DFT results

Crystal  Symmetry  Method  Sizes of spin moments (with spin-orbit coupling, Ni) [μB]  Sizes of spin moments (with spin-orbit coupling, Mn) [μB]  Sizes of spin moments (with spin-orbit coupling, I) [μB]  Net spin moment (with spin-orbit coupling) [μB per formula unit]
NiMnI6  C2/m  r2SCAN+U+rVV10  1.45  4.27  0.12  2.01